DFT results

Q: What does r2SCAN+rVV10 give for LiCr2TiSe6 [P-3m1]?
A: The average volume of lithium atoms by Bader partitioning is 3.6 Å^3, the average volume of chromium atoms by Bader partitioning is 10.3 Å^3, the average volume of titanium atoms by Bader partitioning is 9.6 Å^3 and the average volume of selenium atoms by Bader partitioning is 27.6 Å^3.

Q: What does DFT-HSE06 give for a (010) slab of Al6CuNiPt2 [Cm, #8] (film thickness 8.3 Å)?
A: The electron work function is 4.73 eV.

Q: What does DFT-r2SCAN give for C15 TbMn2 [Fd-3m]?
A: The real dielectric function ε_1(633 nm) is -2.8 and the imaginary permittivity ε″ at 633 nm is 16.

Q: What does DFT-r2SCAN give for Ir3Mg2Ti2 [R-3m, #166]?
A: The N(E_F) is 0.56 per eV per atom.

Q: What does r2SCAN+rVV10 give for Mg2Sn2As3P [C2] (at 300 K)?
A: The κ_lat is 12 W/(m·K), the lattice thermal conductivity without isotope scattering is 12 W/(m·K), the κ_lat (grain size 100 nm) is 4.7 W/(m·K), the lattice heat diffusivity is 8.4 mm²/s, the C_V is 1.43 MJ/(m³ K) and the specific-heat-weighted anharmonic phonon linewidth in percent of frequency is 0.89.

Q: What does DFT-r2SCAN give for Mn6Mo6P7 [P-6, #174]?
A: The largest local spin moment inside an integration sphere is 3.63 Bohr magnetons.

Task: estimate the r2SCAN+rVV10 and r2SCAN result for C16H14K2N6O5 [C2, #5].
Answer: ⟨ħω_LO⟩ 29 meV

Q: What does r2SCAN with hybrid band edges give for amorphous Hf0.7Ga0.3O1.85 on 4H-SiC (remark: a learned potential made the glass)?
A: The barrier height for holes going from the semiconductor to the insulator is 2.105 eV.

Task: estimate the DFT-r2SCAN result for PtSiSn [R-3m, #166].
Answer: theoretical E_g^SOC 0.00 eV

Task: estimate the r2SCAN+U result for Zn2FeV3O11 [P-1].
Answer: average Zn Bader charge 1.44 e, average Fe Bader charge 1.99 e, average V Bader charge 2.32 e and average O Bader charge -1.07 e

Q: What does DFT-r2SCAN give for CuGa2YZn [I-4m2, #119]?
A: The theoretical electronic band gap is 0.00 eV.

Task: estimate the r2SCAN+rVV10 with HSE06 band edges result for a body-centered cubic Mo(110)/hexagonal BeO(11-20) Schottky contact (remark: this method failed a lab check: a barrier's change between two metals on one substrate).
Answer: Schottky barrier to the conduction band 4.89 eV and Schottky barrier to the valence band 4.71 eV

Q: What does DFT-r2SCAN give for AlSb2Sc6 [P-62m, #189]?
A: The real dielectric function ε_1(633 nm) is -0.45 and the imaginary permittivity ε″ at 633 nm is 16.

Task: estimate the DFT-r2SCAN result for AlTiZn [P-6m2, #187].
Answer: lightness (L*) 71, color coordinate a* 4, CIE b* 3 and C* 5

Q: What does DFT-r2SCAN give for Ba2Pd6SbSn [C2/m, #12]?
A: The average Ba Bader charge is 1.36 e, the average Pd Bader charge is -0.51 e, the average Sn Bader charge is 0.35 e and the average Sb Bader charge is 0.01 e.

Q: What does r2SCAN+rVV10 with HSE06 band edges give for P63/mmc Zn(0001) on P-3m1 La2O3(0001) (remark: this method failed a lab check: a barrier's change between two metals on one substrate)?
A: The Schottky barrier to the conduction band is 1.90 eV and the Schottky barrier to the valence band is 3.37 eV.

Task: estimate the DFT-r2SCAN result for BaINiO6 [P312, #149].
Answer: energy above the ground-state hull 0.0 meV/atom, cohesive energy of the solid 4.08 eV per atom, calculated density 5.29 g/cm3 and ΔE_f with SOC -1.292 eV per atom

Q: What does r2SCAN+rVV10 with HSE06 band edges give for the Rh(001)–polar orthorhombic hafnia-structured HfO2(210) interface?
A: The Schottky barrier to the conduction band is 2.84 eV.

Task: estimate the DFT-r2SCAN result for BaFe2Ga3 [Cmcm, #63].
Answer: electric field gradient V_zz at Ba -14.6 ×10²¹ V/m², EFG asymmetry parameter η at the Ba site 0.27, magnitude of C_Q(Ba) 83.5 MHz, highest nuclear quadrupole resonance frequency of barium 42.3 MHz, electric field gradient V_zz at Fe -9.15 ×10²¹ V/m² and EFG asymmetry parameter η at the Fe site 0.40

Q: What does HSE06 + SOC give for Ba2Ca2P2Se [I4/mmm]?
A: The undoped thermopower at 600 K with ∇T along a is -642 μV/K, the undoped thermopower at 900 K with ∇T along a is -434 μV/K, the thermoelectric power of the undoped crystal parallel to the c axis at 600 K is 756 μV/K and the thermoelectric power of the undoped crystal parallel to the c axis at 900 K is 550 μV/K.

Q: What does DFT-r2SCAN give for BiIrO6Zr [P-31c, #163]?
A: The total magnetic moment per atom is 0.22 μB/atom.

Task: estimate the r2SCAN+rVV10 result for face-centered cubic Al(111) on a cubic YN(100) substrate.
Answer: minimum distance across the interface d_min 1.97 angstrom and interfacial dipole 1.51 eV

Task: estimate the PET-OMat-S (machine-learned potential) result for NiTi [P21/m] (+1.2% shear strain between [100] and [010]).
Answer: lowest zone-centre optic mode frequency (negative when imaginary) 147.4 cm^-1

Task: estimate the DFT-r2SCAN result for strontium dichromate [P42/nmc, #137].
Answer: m_e* (∥ ab) 11 mₑ and electron effective mass along the c axis 11 mₑ